Y2CN2O2 [P-3m1]
functional: PBEsol
cell volume per atom: 13.7 Å^3/atom

Mg2Au4AlSn [R-3m, #166]
functional: r2SCAN
cell volume per atom: 18.1 Å^3/atom

NbRuIrCo [Pmmm, #47]
functional: optB88-vdW
cell volume per atom: 14.1 Å^3/atom

FrAl2F7 [P2/m, #10]
functional: r2SCAN
cell volume per atom: 15.3 Å^3/atom

MoCr3 [Fm-3m, #225]
functional: r2SCAN
cell volume per atom: 13.5 Å^3/atom

CsAuMgTe2 [Cmme, #67], (010) plane strained biaxially by -3%
functional: SevenNet-0 (machine-learned potential)
cell volume per atom: 37.4 Å^3/atom

Rb3Sc2PuSe6 [C2/m]
functional: r²SCAN+rVV10
cell volume per atom: 28.7 Å^3/atom

HgCd2ZnTe4 [I-4, #82]
functional: LDA
cell volume per atom: 31.6 Å^3/atom